Computed values

DFT-PBEsol run on hafnium trialuminide [Fmmm, #69] finished: volume of the conventional unit cell = 271.0 Å³, number of atoms in the cell = 16, volume per atom = 16.93 Å³
DFT-r2SCAN run on ZrRu5Ga4 [P4/mmm] finished: volume of the conventional unit cell = 142.8 Å³, number of formula units Z = 1
DFT-PBE run on Ga3AlP2Sb2 [Fmm2, #42] finished: volume of the conventional unit cell = 1610 Å³, number of formula units Z = 8
DFT-r2SCAN run on CaPuO2(SeO3)2 [P-1, #2] finished: volume of the conventional unit cell = 369.4 Å³, number of formula units Z = 2